Calculated properties

r2SCAN gives Y2ZrO5 (space group Cmcm) a ΔH_f of -3.8 eV per atom.
r2SCAN gives a random alloy of Cd0.893Mg0.107SiAs2 (space group I-42d) a ΔH_f of -0.2 eV per atom.
r2SCANh predicts that AgVF6 (space group C2/m) has a ΔH_f of -2.6 eV per atom.
r2SCAN gives Sc4ZrZn5 (space group P4/mmm) a ΔH_f of -0.4 eV per atom.
r2SCAN+rVV10 predicts that RbNaMoS4 (space group P2_1/m) has a ΔH_f of -1.0 eV per atom.
PET-OMat-S (machine-learned potential) gives Rb2NaTeH (space group P4/mmm) a ΔH_f of -0.6 eV per atom.
r2SCAN+U gives KCoPt2O6 (space group P-31m) a ΔH_f of -1.1 eV per atom.
r2SCAN predicts that In2Cr3O8 (space group C2/m) has a ΔH_f of -2.1 eV per atom.